| crystal | symmetry | theory | ε_2 at 3 eV excluding the intraband (Drude) term | ε_2 at 5 eV excluding the intraband (Drude) term |
|---|---|---|---|---|
| MgPd6Zr | P4/mmm, No. 123 | r²SCAN | 14 | 7.4 |